Computed values

DFT (r2SCAN) predicts that orthorhombic Sc8InGa2 (#71) has an average net Bader charge per Sc atom of 1.01 e, an average net Bader charge per In atom of -2.71 e and an average net Bader charge per Ga atom of -2.69 e.
DFT (r2SCAN) predicts that tetragonal Y2ScAs2 (#127) has an intraband plasma frequency of 2.20 eV, a Fermi-surface rms average of vF of 2.41 ×10⁵ m/s, an electrical resistivity times electron MFP of 28.2 ×10⁻¹⁶ Ω m², a lowest plasma frequency ωp of 2.12 eV, a Drude plasma energy (maximum over directions) of 2.24 eV and a ρ × λ (best axis) of 26.9 ×10⁻¹⁶ Ω m².
rVV10 predicts that Ni incorporated on the Si sublattice (Ni_Si) in 1T-SiTe2 (1 in 9) (remark: doubtful) has a density of states within about 0.4 eV of the Fermi energy of 0.482 states/eV per atom.
Meep, on r2SCAN gives orthorhombic W3FeB3 (#63) a contrast for dense lines and spaces on the mask of 95.7 % and a mask ΔBF between two pitches of 5.5 nm.
DFT (r2SCAN) predicts that orthorhombic YMgO (#64) has a minimum yttrium–oxygen bond distance d_min of 2.24 angstrom and a smallest magnesium–magnesium separation d_min of 2.86 angstrom.
DFT (r2SCAN) predicts that tetragonal BaMgCuSn2 (#119) (remark: metallic, and in good metals electrons carry most of the heat) has a B/G of 1.69, a longitudinal wave velocity of 3.87 km/s, a shear wave velocity of 2.22 km/s, a Debye velocity of 2.47 km/s, a ΘD of 247 K and a κph,min of 0.52 W m⁻¹ K⁻¹.
DFT (r2SCAN) gives tetragonal Sc2MgAu3 (#123) an electric field gradient Vzz at Mg of -0.26 ×10²¹ V/m², a Mg-site field-gradient asymmetry parameter of 0.00, a magnitude of e²qQ/h at the Mg site of 1.25 MHz and a highest-frequency Mg NQR line of 0.376 MHz.
r2SCAN+rVV10 predicts that monoclinic RbCuPuTeSe2 (#11) has an average net Bader charge per Rb atom of 0.80 e, an average net Bader charge per Cu atom of 0.25 e, an average net Bader charge per Pu atom of 1.75 e, an average net Bader charge per Te atom of -0.63 e and an average net Bader charge per Se atom of -1.09 e.